When monoclinic Sc2Pd3Zn2 (C2/m) is calculated with r2SCAN meta-GGA, the energy above the hull (EAH) is 43 meV per atom, the cohesion energy is 4.06 eV/atom, the total density of states (TDOS) at EF is 0.48 per eV per atom, the Sommerfeld constant without mass enhancement is 7.91 mJ/(mol K²) and the calculated density is 7.71 g/cm3. When tetragonal Hf4NiIr (I422) is calculated with r2SCAN meta-GGA, the energy above the hull (EAH) is 44 meV per atom, the cohesion energy is 6.73 eV/atom, the total density of states (TDOS) at EF is 1.24 per eV per atom, the Sommerfeld constant without mass enhancement is 17.52 mJ/(mol K²), the calculated density is 14.23 g/cm3 and the DFT+SOC formation energy is -0.539 eV/atom. We ran r2SCAN meta-GGA on orthorhombic Mg2Rh (Cmcm) and found that its energy above the hull (EAH) is 31 meV per atom, its cohesion energy is 3.35 eV/atom, its total density of states (TDOS) at EF is 0.28 per eV per atom, its Sommerfeld constant without mass enhancement is 1.98 mJ/(mol K²) and its calculated density is 5.15 g/cm3. We ran r2SCAN meta-GGA on orthorhombic Sc2AlSi2 (Immm) and found that its energy above the hull (EAH) is 11 meV per atom, its cohesion energy is 4.92 eV/atom, its total density of states (TDOS) at EF is 0.47 per eV per atom, its Sommerfeld constant without mass enhancement is 5.55 mJ/(mol K²) and its calculated density is 3.29 g/cm3. We ran r2SCAN meta-GGA on monoclinic Sr2Pt2Sn3 (C2/m) and found that its energy above the hull (EAH) is 114 meV per atom, its cohesion energy is 4.28 eV/atom, its total density of states (TDOS) at EF is 0.46 per eV per atom, its Sommerfeld constant without mass enhancement is 7.63 mJ/(mol K²), its calculated density is 8.72 g/cm3 and its DFT+SOC formation energy is -0.725 eV/atom. When Fe6CoAl (P4/mmm) is calculated with r2SCAN meta-GGA, the energy above the hull (EAH) is 23 meV per atom, the cohesion energy is 4.68 eV/atom, the total density of states (TDOS) at EF is 0.39 per eV per atom, the Sommerfeld constant without mass enhancement is 7.36 mJ/(mol K²) and the calculated density is 7.37 g/cm3. When monoclinic Sr5Pt2Ga5 (C2/m) is calculated with r2SCAN meta-GGA, the energy above the hull (EAH) is 120 meV per atom, the cohesion energy is 3.47 eV/atom, the total density of states (TDOS) at EF is 0.88 per eV per atom, the Sommerfeld constant without mass enhancement is 24.8 mJ/(mol K²), the calculated density is 5.87 g/cm3 and the DFT+SOC formation energy is -0.589 eV/atom. We ran r2SCAN meta-GGA on monoclinic Ca2NiP2 (C2/m) and found that its energy above the hull (EAH) is 47 meV per atom, its cohesion energy is 4.21 eV/atom, its total density of states (TDOS) at EF is 0.37 per eV per atom, its Sommerfeld constant without mass enhancement is 4.40 mJ/(mol K²) and its calculated density is 3.40 g/cm3. We ran r2SCAN meta-GGA on HfTiCoCu (F-43m) and found that its energy above the hull (EAH) is 78 meV per atom, its cohesion energy is 5.13 eV/atom, its total density of states (TDOS) at EF is 0.45 per eV per atom, its Sommerfeld constant without mass enhancement is 4.24 mJ/(mol K²), its calculated density is 9.53 g/cm3 and its DFT+SOC formation energy is -0.219 eV/atom. We ran r²SCAN+rVV10 on monoclinic K2U2ZrSe6 (C2/m) and found that its energy above the hull (EAH) is 18 meV per atom, its cohesion energy is 4.89 eV/atom, its total density of states (TDOS) at EF is 0.10 per eV per atom, its Sommerfeld constant without mass enhancement is 2.6 mJ/(mol K²), its calculated density is 5.51 g/cm3 and its DFT+SOC formation energy is -1.599 eV/atom. When trigonal TaV2Se2S4 (P3m1) is calculated with r²SCAN+rVV10, the energy above the hull (EAH) is 114 meV per atom, the cohesion energy is 4.95 eV/atom, the total density of states (TDOS) at EF is 0.20 per eV per atom, the Sommerfeld constant without mass enhancement is 4.23 mJ/(mol K²), the calculated density is 5.29 g/cm3 and the DFT+SOC formation energy is -0.960 eV/atom. We ran r2SCAN meta-GGA on Ni2In-type MnFeGe (P63/mmc) and found that its energy above the hull (EAH) is 84 meV per atom, its cohesion energy is 4.00 eV/atom, its total density of states (TDOS) at EF is 0.49 per eV per atom, its Sommerfeld constant without mass enhancement is 3.45 mJ/(mol K²) and its calculated density is 7.71 g/cm3.